Simulation summary

PBEsol+DMFT gives ordered YTa0.5Nb0.5Si (#115) a maximum PM-phase persistent d-shell moment of 0.049 μB, a max. instantaneous d moment of 1.711 μB and a m*/m_band of 1.015.
PBEsol+DMFT gives HfTiZn2 (P4mm) a maximum PM-phase persistent d-shell moment of 0.261 μB, a max. instantaneous d moment of 1.675 μB and a m*/m_band of 1.170.